DFT results

Li2PtIn in F-43m | r2SCAN | cell volume per atom: 16 Å3/atom
ScAl2BP4 in Imm2 | PBEsol | cell volume per atom: 19 Å3/atom
FeNb2V3 in No. 166, -1.5% (0001) biaxial strain | r2SCAN | cell volume per atom: 14 Å3/atom
Mg4RbSb3 in No. 123, under 2 GPa pressure | vdW-DF2 | cell volume per atom: 31 Å3/atom
Cu3Te3Tl in No. 148 | r2SCAN+rVV10 | cell volume per atom: 26 Å3/atom
CoHf2IrSi4Zr2 in No. 21 | HSE12s | cell volume per atom: 17 Å3/atom
Nb12WAl3 in Pmmm | r2SCAN | cell volume per atom: 17 Å3/atom
AlNb2W3 in No. 166 | HSE12s | cell volume per atom: 17 Å3/atom
Mg2O7Ru2 in No. 98 | r2SCAN | cell volume per atom: 11 Å3/atom
NiY3 in No. 62 | r2SCAN | cell volume per atom: 27 Å3/atom